TaAl (Cmmm) by WC -> density of states within about 0.2 eV of the Fermi level 0.361 states/eV per atom, mean Fermi velocity 5.725 10⁵ m/s, Drude plasma energy (mean over directions) 5.090 eV, resistivity times mean free path, ρλ (mean over directions) 13.98 10⁻¹⁶ Ω m²
SnCGeSi₅ (Pmm2), applied [001]–[010] shear of +2.25% by LDA -> density of states within about 0.2 eV of the Fermi level 0.076 states/eV per atom
Ti₃MgC (Pm3̄m) by LDA -> density of states within about 0.2 eV of the Fermi level 0.602 states/eV per atom, shear modulus (Hill average) 106.3 GPa, Young's modulus (Hill average) 257.5 GPa, elastic constant C11 321.3 GPa, elastic constant C12 62.17 GPa, elastic constant C44 93.15 GPa
Ag5Sn (C2) by r2SCAN -> density of states within about 0.2 eV of the Fermi level 0.276 states/eV per atom
WMo₅N₃ (P3m1), biaxially strained by +2% in the (0001) plane by HSE06 -> density of states within about 0.2 eV of the Fermi level 0.413 states/eV per atom, energy relative to the unstrained cell 18.36 meV/atom, mean in-plane stress, positive in tension 11.87 GPa
NiAlSn (F4̄3m) by r2SCAN -> density of states within about 0.2 eV of the Fermi level 0.323 states/eV per atom, mean Fermi velocity 9.943 10⁵ m/s, shear modulus (Hill average) 56.87 GPa, Young's modulus (Hill average) 146.9 GPa, elastic constant C11 192.6 GPa, elastic constant C12 80.12 GPa
Si₃C (Pmn2₁), biaxially strained by -0.5% in the (100) plane by MS-B86bl -> density of states within about 0.2 eV of the Fermi level 0.059 states/eV per atom, energy relative to the unstrained cell 0.843 meV/atom, mean in-plane stress, positive in tension -1.758 GPa
TaAgCo₂ (P4/mmm), lattice fixed to that of TaAgAl₂ by HISS+SOC -> density of states within about 0.2 eV of the Fermi level 0.449 states/eV per atom, mean Fermi velocity 3.912 10⁵ m/s